Crystal & Case & Functional & Remark & Result \\
\hline
amorphous La2O3 & Be on La's site & HSE06 & this method failed its lab check; a learned potential made the glass & standard deviation over sites of the 0/-1 transition level above the valence band edge 0.28 eV \\
a-SrTiO$_{3}$ & H$_{O}$ defect & HSE06 & this method failed its lab check; a learned potential made the glass & standard deviation over sites of the +1/0 transition level above the valence band edge 0.15 eV \\
amorphous AlN & Cl on N's site & HSE06 & this method failed its lab check in oxides; a learned potential made the glass; the carrier often lies away from the defect & standard deviation over sites of the +2/+1 transition level above the valence band edge 0.52 eV; standard deviation over sites of the +2/0 transition level above the valence band edge 0.46 eV \\
a-La$_{2}$Si$_{2}$O$_{7}$ & F$_{i}$ defect & HSE06 & this method failed its lab check; a learned potential made the glass; the carrier often lies away from the defect & standard deviation over sites of the 0/-1 transition level above the valence band edge 0.20 eV \\
a-SiO$_{2}$ & Mg$_{Si}$ defect & HSE06 & this method failed its lab check; a learned potential made the glass; HSE06 spreads holes too much in silica & standard deviation over sites of the 0/-1 transition level above the valence band edge 0.33 eV; standard deviation over sites of the -1/-2 transition level above the valence band edge 0.36 eV \\
a-Si$_{2}$N$_{2}$O & V$_{N}$ defect & HSE06 & this method failed its lab check in oxides; a learned potential made the glass & standard deviation over sites of the 0/-1 transition level above the valence band edge 0.62 eV; standard deviation over sites of the +1/-1 transition level above the valence band edge 0.49 eV \\
a-SiN$_{1.333}$ & Pd$_{Si}$ defect & HSE06 & this method failed its lab check in oxides; a learned potential made the glass; the carrier often lies away from the defect & standard deviation over sites of the +1/0 transition level above the valence band edge 0.30 eV \\
amorphous TiO2 & Nb on Ti's site & HSE06 & this method failed its lab check; a learned potential made the glass; the carrier often lies away from the defect & standard deviation over sites of the +1/0 transition level above the valence band edge 0.20 eV \\
amorphous ZrSiO4 & Hf on Zr's site & HSE06 & this method failed its lab check; a learned potential made the glass & standard deviation over sites of the +1/0 transition level above the valence band edge 0.24 eV \\